Simulation summary

r2SCAN gives rhombohedral AuInGa (R-3m) a ratio of the second-largest to the largest principal plasma energy of 1, an integrated solar absorptance A_sol of an optically flat surface of 25 %, a daylight transmittance at a film thickness of 10 nm of 12 %, a negative of the ratio of the real to the imaginary part of the permittivity at 350 nm of 2.05, a reflectance at 350 nm of 77 % and a polarised reflectance contrast ΔR at 350 nm of 0 points. r²SCAN+rVV10 gives orthorhombic In2Sn3Bi2 (Pnnm) a ratio of the second-largest to the largest principal plasma energy of 0.75, an integrated solar absorptance A_sol of an optically flat surface of 17 %, a daylight transmittance at a film thickness of 10 nm of 13 %, a negative of the ratio of the real to the imaginary part of the permittivity at 1550 nm of 0.54, a reflectance at 1550 nm of 85 % and a polarised reflectance contrast ΔR at 1550 nm of 9 points. r2SCAN gives trigonal Hf5C4Cl2 (P-3m1) a ratio of the second-largest to the largest principal plasma energy of 1, an integrated solar absorptance A_sol of an optically flat surface of 56 %, a daylight transmittance at a film thickness of 200 nm of 2 %, a negative of the ratio of the real to the imaginary part of the permittivity at 555 nm of 0.00, a reflectance at 555 nm of 24 % and a polarised reflectance contrast ΔR at 555 nm of 7 points. r²SCAN+rVV10 predicts that monoclinic Ag3BiSe4 (C2/m) has a ratio of the second-largest to the largest principal plasma energy of 0.58, an integrated solar absorptance A_sol of an optically flat surface of 50 %, a daylight transmittance at a film thickness of 10 nm of 31 %, a negative of the ratio of the real to the imaginary part of the permittivity at 633 nm of 0.00, a reflectance at 633 nm of 38 % and a polarised reflectance contrast ΔR at 633 nm of 12 points.